Q: What does r2SCAN give for Na2HgGaF8 (space group Cmmm, no. 65)?
A: The magnetic moment is 0.00 μB per formula unit.

Q: What does HSE12 give for ZrFe2Sb (space group P6_3/mmc, no. 194) (remark: not the ground state)?
A: The magnetic moment is 4.71 μB per formula unit.

Task: estimate the PBEsol result for Ti2CrCoPt2Al2 (space group F222, no. 22) (remark: another spin order may be lower).
Answer: magnetic moment 0.63 μB per formula unit

Q: What does r2SCAN give for ErFe2Si2 (space group I4/mmm, no. 139) (remark: doubtful: the cell isn't fully relaxed)?
A: The magnetic moment is 5.16 μB per formula unit.

Task: estimate the r2SCAN result for SrHfCoAs2 (space group I-4m2, no. 119) (remark: another spin order may be lower).
Answer: magnetic moment 1.03 μB per formula unit

Task: estimate the r2SCAN result for Ca2Ga2GeO7 (space group Cmm2, no. 35).
Answer: magnetic moment 0.00 μB per formula unit

Q: What does HSEsol give for Pb2Lu17Ta5O42 (space group P1, no. 1)?
A: The magnetic moment is 0.00 μB per formula unit.

Task: estimate the PBE result for Ca3Co3PbSn2 (space group Imm2) (remark: another spin order may be lower).
Answer: magnetic moment 0.59 μB per formula unit

Q: What does PBEsol give for FeCu9Zn2 (space group P4/mmm) (remark: another spin order may be lower)?
A: The magnetic moment is 2.96 μB per formula unit.

Task: estimate the r2SCAN result for Cr3AsN (space group I4/mcm) (remark: the magnetic order is undecided).
Answer: magnetic moment 1.07 μB per formula unit

Q: What does r2SCAN give for Fe2IrRh3Pt3 (space group Cm, no. 8) (remark: not the ground state)?
A: The magnetic moment is 8.33 μB per formula unit.

Q: What does HSE06 give for MnPt4Zn3 (space group Pmmm, no. 47) (remark: another spin order may be lower)?
A: The magnetic moment is 4.82 μB per formula unit.

Q: What does PBE give for Sc2Co2Ni (space group Cmce, no. 64)?
A: The magnetic moment is 0.00 μB per formula unit.

Task: estimate the r2SCAN+rVV10 result for Li2PtSb (space group F-43m, no. 216).
Answer: magnetic moment 0.00 μB per formula unit

Task: estimate the WC result for MoTlO4 (space group Cmmm, no. 65) (remark: another spin order may be lower).
Answer: magnetic moment 0.92 μB per formula unit

Q: What does r2SCAN give for Sr3LaNi2O8 (space group Amm2, no. 38) (remark: the magnetic order is undecided)?
A: The magnetic moment is 1.00 μB per formula unit.